Computed values

r2SCAN gives ScFe3C (Pm-3m) a distance to the convex hull of 243 meV per atom, an atomisation energy per atom of 5.13 eV/atom, a density of states at the Fermi energy of 0.68 per eV per atom, a γ_bare of 8.00 mJ/(mol K²) and a ρ of 6.21 g cm⁻³.

PBEsol+DMFT gives RuLu₂P (Amm2) a γ of 4.284 mJ/(mol K²).

r²SCAN+rVV10 predicts that Tl6SeI4 (P4/mnc) has a phonon contribution to the entropy (T = 50 K) of 210 J/(mol K), a phonon contribution to the entropy (T = 100 K) of 377 J/(mol K), a phonon contribution to the entropy (T = 200 K) of 561 J/(mol K), a phonon contribution to the entropy (T = 298 K) of 669 J/(mol K), a phonon contribution to the entropy (T = 600 K) of 860 J/(mol K) and a phonon contribution to the entropy (T = 1000 K) of 1000 J/(mol K). In experiments on it, the standard entropy is 671 J/(mol K) (298 K, EMF).

r2SCAN predicts that AgPdY₂ (P4/mmm) has a distance to the convex hull of 22 meV per atom, an atomisation energy per atom of 4.40 eV/atom, a density of states at the Fermi energy of 0.71 per eV per atom, a γ_bare of 6.72 mJ/(mol K²) and a ρ of 7.20 g cm⁻³.

PBEsol+DMFT gives Pt₆VTi (P4/mmm) a γ of 51.664 mJ/(mol K²).

r2SCAN gives InPtCe (P-62m) a distance to the convex hull of 0.0 meV per atom, an atomisation energy per atom of 5.08 eV/atom, a density of states at the Fermi energy of 1.35 per eV per atom, a γ_bare of 9.57 mJ/(mol K²), a ρ of 10.75 g cm⁻³ and a formation energy with SOC of -1.049 eV/atom. In the lab, InPtCe (P-62m) shows a Sommerfeld coefficient of 699 mJ/(mol K²).

r²SCAN+rVV10 predicts that CeIBr (P6₃/mmc) has a distance to the convex hull of 39 meV per atom, an atomisation energy per atom of 4.15 eV/atom, a density of states at the Fermi energy of 0.30 per eV per atom, a γ_bare of 2.13 mJ/(mol K²) and a ρ of 5.32 g cm⁻³.

r2SCAN gives RuPtSrO₆ (P312) a distance to the convex hull of 34 meV per atom, an atomisation energy per atom of 4.82 eV/atom, a density of states at the Fermi energy of 0.46 per eV per atom, a γ_bare of 9.72 mJ/(mol K²), a ρ of 6.36 g cm⁻³ and a formation energy with SOC of -1.415 eV/atom.

r2SCAN predicts that Rb2Al2Sb2O7 (P-3m1) has an isochoric heat capacity CV at T = 50 K of 73 J/(mol K), an isochoric heat capacity CV at T = 100 K of 134 J/(mol K), an isochoric heat capacity CV at T = 200 K of 204 J/(mol K), an isochoric heat capacity CV at T = 298 K of 247 J/(mol K), an isochoric heat capacity CV at T = 600 K of 298 J/(mol K) and an isochoric heat capacity CV at T = 1000 K of 313 J/(mol K).

r²SCAN+rVV10 gives In₃Sc₂YSe₆ (C2/m) a phonon contribution to the entropy (T = 50 K) of 97 J/(mol K), a phonon contribution to the entropy (T = 100 K) of 227 J/(mol K), a phonon contribution to the entropy (T = 200 K) of 406 J/(mol K), a phonon contribution to the entropy (T = 298 K) of 518 J/(mol K), a phonon contribution to the entropy (T = 600 K) of 725 J/(mol K) and a phonon contribution to the entropy (T = 1000 K) of 876 J/(mol K).

r2SCAN predicts that Ni₂ScGe₃ (I4/mmm) has a distance to the convex hull of 31 meV per atom, an atomisation energy per atom of 4.66 eV/atom, a density of states at the Fermi energy of 0.48 per eV per atom, a γ_bare of 6.72 mJ/(mol K²) and a ρ of 6.80 g cm⁻³.

r²SCAN+rVV10 gives La6As3P2Se (C2/m) a distance to the convex hull of 7 meV per atom, an atomisation energy per atom of 5.64 eV/atom, a density of states at the Fermi energy of 0.20 per eV per atom, a γ_bare of 5.6 mJ/(mol K²) and a ρ of 5.80 g cm⁻³.

r2SCAN gives Zr4BN3 (Pm-3m) a lowest zone-center optical phonon frequency (negative if imaginary) of 203.5 cm⁻¹, a mean coefficient of linear thermal expansion at room temperature of 6.540 ×10⁻⁶ K⁻¹, a thermodynamic Grüneisen parameter γth at room temperature of 1.786, a Cp at room temperature of 158.88 J/(mol K) and a S at 298.15 K of 146.80 J/(mol K).

r²SCAN+rVV10 predicts that rock salt CsH has a phonon contribution to the entropy (T = 50 K) of 21.8 J/(mol K), a phonon contribution to the entropy (T = 100 K) of 38.0 J/(mol K), a phonon contribution to the entropy (T = 200 K) of 57.6 J/(mol K), a phonon contribution to the entropy (T = 298 K) of 72.0 J/(mol K), a phonon contribution to the entropy (T = 600 K) of 102.4 J/(mol K) and a phonon contribution to the entropy (T = 1000 K) of 126.8 J/(mol K).

PET-MAD, harmonic, at constant volume, on a structure that the potential relaxed and DFT didn't predicts that Ag2Be2SnS5 (Pc) has a harmonic heat capacity at 298 K by a learned potential of 215 J/(mol K).

PBEsol+DMFT predicts that NiCo₃Fe (Pmm2) (remark: not the ground state) has a γ of 61.40 mJ/(mol K²).